DFT results

Q: What does DFT (PBEsol) give for Mn3AsCl2Br in Pm (ε_biax = -1.5% in the (010) plane, all other strains zero)?
A: The mean distance to the nearest neighbour is 2.415 Å, the shortest distance from As to its first shell of neighbours is 2.438 Å and the longest distance from As to its first shell of neighbours is 2.461 Å.

Task: estimate the r2SCAN meta-GGA result for a (11-20) slab of Zr4CuC2N in R-3m (6.6-Å-thick slab).
Answer: mean distance to the nearest neighbour 2.223 Å, distance between the film's outermost nuclei 5.068 Å and shortest distance between two atoms 2.118 Å

Q: What does r2SCAN meta-GGA give for a (0001) slab of Pt3AuSb8 in R-3 (11.3-Å-thick slab)?
A: The mean distance to the nearest neighbour is 2.663 Å, the distance between the film's outermost nuclei is 9.967 Å and the shortest distance between two atoms is 2.606 Å.

Task: estimate the HSE06+D3 result for a free-standing 2D crystal of HfSn2S2Se4 in C2/m (2-layer stack).
Answer: mean distance to the nearest neighbour 2.622 Å, height between the outermost atoms 9.555 Å and mean spacing of the layers 6.373 Å

Q: What does HSE06+D3 give for a free-standing 2D crystal of SnPt2Se6 in P-31m (1L)?
A: The mean distance to the nearest neighbour is 2.519 Å, the height between the outermost atoms is 2.792 Å and the lattice constant a is 6.427 Å.

Task: estimate the r2SCAN meta-GGA result for YCuO3 in R-3c (ε_biax = +1.6% in the (0001) plane, all other strains zero).
Answer: mean distance to the nearest neighbour 2.023 Å, shortest distance from O to its first shell of neighbours 1.963 Å and longest distance from O to its first shell of neighbours 1.963 Å

Q: What does r2SCAN meta-GGA give for a (1 1 1) slab of Te (tellurium) in Pm-3m (10.9-Å-thick slab)?
A: The mean distance to the nearest neighbour is 3.100 Å, the distance between the film's outermost nuclei is 9.492 Å and the shortest distance between two atoms is 3.099 Å.

Task: estimate the r2SCAN+rVV10 result for a free-standing 2D crystal of HfMoSn2Se8 in C2/m (2-layer stack) (remark: not the ground state).
Answer: mean distance to the nearest neighbour 2.620 Å, height between the outermost atoms 9.255 Å and mean spacing of the layers 6.069 Å

Q: What does HSE06 hybrid DFT give for Ca3SiO in Pnma (-2.25% uniaxial strain along [100], other dimensions held)?
A: The mean distance to the nearest neighbour is 2.494 Å, the shortest distance from Si to its first shell of neighbours is 3.092 Å and the longest distance from Si to its first shell of neighbours is 3.582 Å.

Task: estimate the r2SCAN meta-GGA result for CrNb2CN2 in Immm (ε_biax = +3% in the (010) plane, all other strains zero).
Answer: mean distance to the nearest neighbour 2.167 Å, shortest distance from Nb to its first shell of neighbours 2.167 Å and longest distance from Nb to its first shell of neighbours 2.400 Å

Q: What does r2SCAN meta-GGA give for LiMoOsGa in F-43m (with the lattice vectors of LiMoOsAl)?
A: The mean distance to the nearest neighbour is 2.615 Å and the mean distance from the Ga site to its 8 nearest neighbours is 2.615 Å.

Task: estimate the r2SCAN meta-GGA result for a (1 0 0) slab of V5Mo7 in C2/m (6.5-Å-thick slab).
Answer: mean distance to the nearest neighbour 2.599 Å, distance between the film's outermost nuclei 4.354 Å and shortest distance between two atoms 2.563 Å